formula, space group, theory, states at the Fermi level [per eV per atom]
Mg2HfPd3, Cmmm, r2SCAN, 0.41
Ta4Mo3, C2/m, r2SCAN, 0.64
BaGaGe, P6_3/mmc, r2SCAN, 0.45
MgIr4Al3, P4/mmm, r2SCAN, 0.13
V2FeAl, I4/mmm, r2SCAN, 0.61
AgZn5Al2, Pbam, r2SCAN, 0.29
Nb3SiC, Cmcm, r2SCAN, 0.44
Zr2IrSi2, Immm, r2SCAN, 0.54
AuAs2, Pa-3, r2SCAN, 0.45
Ti8WSn2, Immm, r2SCAN, 0.72
Zr2CuAl3, P6/mmm, r2SCAN, 0.41
BaCu5GaP2, P4/mmm, r2SCAN, 0.25
Ca2Pt6GaB, R-3m, r2SCAN, 0.38
Cs2Co3RhF12, C2/m, r²SCAN+U, 0.45
HfBi, P2_13, r2SCAN, 0.42
La2Pt, Cmc2_1, r2SCAN, 1.11
CuAu4Ga2, R-3m, r2SCAN, 0.30
YAg2Al3, P6/mmm, r2SCAN, 0.24
LaScPd, P4/nmm, r2SCAN, 1.09
NiAlIrO6, P-31c, r²SCAN+U, 0.31
Y8SiP3Se4, R-3m, r2SCAN, 0.31
ScPd7P2, I4/mmm, r2SCAN, 0.40
FeRh6Ir5, Immm, r2SCAN, 0.99
Y2RuF2, I4/mmm, r2SCAN, 0.21
V5NiPd4, P4/mmm, r2SCAN, 0.91
Y3IrAl3Sn2, P-62m, r2SCAN, 0.24
TaVW2, F-43m, r2SCAN, 0.86
YPt2In2, P-3m1, r2SCAN, 0.27
Pd7InGa2, I4/mmm, r2SCAN, 0.22
CaMgAg, Cmcm, r2SCAN, 0.51
Y3Cu2Si4, C2/m, r2SCAN, 0.40
Ti2TeSe, P21/c, r2SCAN, 0.56